First-principles data

Q: What does DFT (r2SCAN) give for orthorhombic thorium germanate [Cmcm, no. 63]?
A: The high-frequency dielectric constant is 3.64, the frequency of the lowest-lying optical mode is -108 cm⁻¹ and the ω_max(Γ) with LO–TO splitting is 827 cm⁻¹.

Q: What does DFT (r2SCAN) give for orthorhombic Ag1 Te1 Tl1 [Pnma, no. 62]?
A: The high-frequency dielectric constant is 14.72, the lowest zone-centre optical mode frequency is 22 cm⁻¹ and the ω_max(Γ) with LO–TO splitting is 128 cm⁻¹.

Q: What does DFT (r2SCAN) give for tetragonal Ba3 Cu2 O5 S2 Sc2 [I4/mmm, no. 139]?
A: The high-frequency dielectric constant is 5.36, the frequency of the lowest-lying optical mode is 44 cm⁻¹ and the ω_max(Γ) with LO–TO splitting is 771 cm⁻¹.

Q: What does DFT (r2SCAN) give for hexagonal Ba4 Br3 Cl3 O1 [P63mc, no. 186]?
A: The high-frequency dielectric constant is 3.18.

Task: estimate the DFT (r2SCAN) result for monoclinic La1 Li1 Te2 [P21/c, no. 14].
Answer: high-frequency dielectric constant 7.97

Q: What does DFT (r2SCAN) give for monoclinic I4 Nb1 O1 Tl1 [C2, no. 5]?
A: The high-frequency dielectric constant is 7.41.

Q: What does DFT (r2SCAN) give for triclinic vanadium pentoxide [P1, no. 1]?
A: The high-frequency dielectric constant is 5.67, the frequency of the lowest-lying optical mode is 49 cm⁻¹, the ω_max(Γ) with LO–TO splitting is 1091 cm⁻¹, the maximum principal-axis Born charge Z* for V is 9.42 e and the refractive index for light polarised along the slowest principal axis is 2.63.
Experimentally, V2O5 (Pmmn) has an electronic permittivity of 4.

Task: estimate the DFT (r2SCAN) result for rhombohedral ordered Na0.5Li0.5NbN2 [R-3m, no. 166].
Answer: high-frequency dielectric constant 9.58, lowest zone-centre optical mode frequency -120 cm⁻¹ and ω_max(Γ) with LO–TO splitting 671 cm⁻¹

Q: What does DFT (r2SCAN) give for CdZrF6 [Fm-3m]?
A: The high-frequency dielectric constant is 2.04, the lowest zone-centre optical mode frequency is -20 cm⁻¹ and the ω_max(Γ) with LO–TO splitting is 645 cm⁻¹.

Q: What does DFT (r2SCAN) give for orthorhombic sodium tetrafluoroaluminate [Cmcm, no. 63]?
A: The high-frequency dielectric constant is 1.83.

Task: estimate the DFT (r2SCAN) result for tetragonal sodium tetrafluoroborate [I-42m, no. 121].
Answer: high-frequency dielectric constant 1.76, lowest zone-centre optical mode frequency 119 cm⁻¹ and ω_max(Γ) with LO–TO splitting 1156 cm⁻¹

Task: estimate the DFT (r2SCAN) result for beta-HfMo2O8 [C2/c].
Answer: high-frequency dielectric constant 4.47, lowest zone-centre optical mode frequency 69 cm⁻¹ and ω_max(Γ) with LO–TO splitting 1026 cm⁻¹

Q: What does DFT (r2SCAN) give for low albite (NaAlSi3O8)?
A: The high-frequency dielectric constant is 2.35, the frequency of the lowest-lying optical mode is 63 cm⁻¹, the ω_max(Γ) with LO–TO splitting is 1227 cm⁻¹ and the Pekar factor 1/ε_∞ − 1/ε_0 is 0.249.

Q: What does HSE06+D3 give for rhombohedral As1 I1 Te1 [R3m, no. 160]?
A: The high-frequency dielectric constant is 14.63, the lowest zone-centre optical mode frequency is 78 cm⁻¹ and the ω_max(Γ) with LO–TO splitting is 239 cm⁻¹.

Task: estimate the DFT (r2SCAN) result for ScTiTaO6 [P21/c].
Answer: high-frequency dielectric constant 5.15, lowest zone-centre optical mode frequency 73 cm⁻¹, ω_max(Γ) with LO–TO splitting 855 cm⁻¹ and average frequency ω_avg of the polar lattice vibrations 244 cm⁻¹

Task: estimate the DFT (r2SCAN) result for K2BaW2O8 [R-3m].
Answer: high-frequency dielectric constant 2.85, lowest zone-centre optical mode frequency -25 cm⁻¹ and ω_max(Γ) with LO–TO splitting 952 cm⁻¹

Q: What does DFT (r2SCAN) give for Li2CN2 [I4/mmm]?
A: The high-frequency dielectric constant is 2.63, the lowest zone-centre optical mode frequency is 290 cm⁻¹ and the ω_max(Γ) with LO–TO splitting is 2215 cm⁻¹.

Task: estimate the DFT (r2SCAN) result for cubic F6 Hf1 Zn1 [Fm-3m, no. 225].
Answer: high-frequency dielectric constant 2.07, lowest zone-centre optical mode frequency -34 cm⁻¹ and ω_max(Γ) with LO–TO splitting 676 cm⁻¹

Task: estimate the DFT (r2SCAN) result for tetragonal O6 Rb2 Ti1 U1 [P4mm, no. 99].
Answer: high-frequency dielectric constant 4.90, lowest zone-centre optical mode frequency 104 cm⁻¹, ω_max(Γ) with LO–TO splitting 857 cm⁻¹, ω_min of the polar optical modes 104 cm⁻¹ and Δn(0) 1.51

Task: estimate the DFT (r2SCAN) result for rhombohedral B2 Cs1 O6 Sb1 [R-3c, no. 167].
Answer: high-frequency dielectric constant 2.78, lowest zone-centre optical mode frequency 38 cm⁻¹ and ω_max(Γ) with LO–TO splitting 1385 cm⁻¹

Task: estimate the DFT (r2SCAN) result for monoclinic B1 Bi1 F6 [P21, no. 4].
Answer: high-frequency dielectric constant 2.56

Task: estimate the DFT (r2SCAN) result for BaZnPF [P4/nmm].
Answer: high-frequency dielectric constant 6.39, lowest zone-centre optical mode frequency 72 cm⁻¹, ω_max(Γ) with LO–TO splitting 366 cm⁻¹, ω_min of the polar optical modes 100 cm⁻¹ and Δn(0) 0.59

Task: estimate the DFT (r2SCAN) result for orthorhombic B2 La1 N3 [Cmc21, no. 36].
Answer: high-frequency dielectric constant 5.64, lowest zone-centre optical mode frequency 43 cm⁻¹, ω_max(Γ) with LO–TO splitting 1341 cm⁻¹ and average frequency ω_avg of the polar lattice vibrations 203 cm⁻¹

Q: What does DFT (r2SCAN) give for MgAl2S4 [Fd-3m]?
A: The high-frequency dielectric constant is 5.09, the lowest zone-centre optical mode frequency is 141 cm⁻¹, the ω_max(Γ) with LO–TO splitting is 480 cm⁻¹ and the average frequency ω_avg of the polar lattice vibrations is 325 cm⁻¹.